[PBE0] Al₄GeSb₂Se in I4̄2m: volume of the unit cell = 423.5 Å³, number of formula units Z = 2
[LDA] Ca3NBi in P63/mmc: volume of the unit cell = 231.4 Å³, number of atoms in the cell = 10, volume per atom = 23.14 Å³
[Stillinger-Weber (force field)] Cd₆S₅Se in P4̄m2: volume of the unit cell (12 atoms) = 303.5 Å³, volume per atom = 25.29 Å³
[LDA] RbCsGeBr₄ in I4mm: volume of the unit cell = 483.8 Å³, number of formula units Z = 2
[vdW-DF-cx] NaNbS2 in P-6m2: volume of the unit cell = 71.73 Å³, number of formula units Z = 1
[r2SCAN] CdAu₂Li₄Ge in P4̄m2: volume of the unit cell = 126.0 Å³, number of formula units Z = 1
[PBE] LiC₆ in P6/mmm: volume of the unit cell = 60.49 Å³, number of atoms in the cell = 7
[PBEsol] Zn₂Cd₂MgSe₅ in Imm2: volume of the unit cell (20 atoms) = 506.3 Å³
[HISS] Rh₆Sm₂BC in Fm3̄m: volume of the unit cell (40 atoms) = 578.4 Å³
[r2SCAN] La₅AsTe₄ in Immm: volume of the unit cell = 666.2 Å³, number of formula units Z = 2
[PBE] TlY2F7 in P21/m: volume of the unit cell (20 atoms) = 296.6 Å³
[PET-OMAD-S (machine-learned potential)] BeSrSbH in P3m1: volume of the unit cell = 73.53 Å³, number of formula units Z = 1
[r2SCANh] ReW₇InSr₂₃N₃₂ in Cm: volume of the unit cell = 2464 Å³, number of formula units Z = 2
[r2SCAN] Zr3Nb3Pt2 in R32: volume of the unit cell (hexagonal axes) = 446.4 Å³, number of formula units Z = 3
[PBE] Sc₂YN₃ in Immm: volume of the unit cell (Z = 2) = 151.9 Å³
[r2SCAN+rVV10] C₁₂H₈Cl₆O₂ in P1̄: volume of the unit cell = 711.2 Å³, number of formula units Z = 2, volume per atom = 12.70 Å³
[r2SCAN+rVV10] Cs3In2I5Br2 in I4/mmm: volume of the unit cell (Z = 2) = 1079 Å³, volume per atom = 44.95 Å³
[r2SCAN] AlB2-type YB2 in P6/mmm: volume of the unit cell = 36.44 Å³, number of formula units Z = 1
[PBEsol] NaC in I41/acd: volume of the unit cell = 564.0 Å³, number of formula units Z = 16
[r2SCAN] PdCo₃Sc₄ in P4/mmm: volume of the unit cell = 129.8 Å³, number of formula units Z = 1, volume per atom = 16.23 Å³
[PBEsol] InNi₂Au in F222: volume of the unit cell (Z = 4) = 227.6 Å³
[PBE+D3(BJ)] Ga₂S₃ in P3̄m1: volume of the unit cell (5 atoms) = 94.61 Å³
[PET-OMat-S (machine-learned potential)] Pd2PtCu2 in Pm: volume of the unit cell (10 atoms) = 141.2 Å³
[r2SCAN] Be₃Tl₂S₄ in C222: volume of the unit cell = 346.3 Å³, number of atoms in the cell = 18